formula & functional & result \\
\hline
tetragonal SrS2(100)/trigonal La2O2S(01-11) & r²SCAN+rVV10 with HSE06 band edges & valence band offset E_v(SrS2) − E_v(La2O2S) 1.39 eV; conduction band offset E_c(SrS2) − E_c(La2O2S) -0.31 eV \\
tetragonal YPO4(110)/tetragonal Na2HgO2(001) & r²SCAN+rVV10 with HSE06 band edges & valence band offset E_v(YPO4) − E_v(Na2HgO2) -2.16 eV; conduction band offset E_c(YPO4) − E_c(Na2HgO2) 2.92 eV \\